MgAl2Nb6C3 (#8) / DFT (PBEsol) (remark: doubtful: it relaxed to a cell whose proportions differ from the given one's by over 8%) / volume of the conventional unit cell 352.6 Å³ / number of atoms in the cell 24
SbAsTe2Se (C2/m) / r2SCAN+rVV10 / unit cell volume (20 atoms) 584.0 Å³ / volume per atom 29.20 Å³
CuScO (#129) / DFT (r2SCAN) / cell volume 85.38 Å³ / number of atoms in the cell 6 / volume per atom 14.23 Å³
NbWRu2O8 (#10) / PET-OMat-S (machine-learned potential) (remark: doubtful: it relaxed to a cell whose proportions differ from the given one's by over 8%) / unit cell volume 137.9 Å³ / number of atoms in the cell 12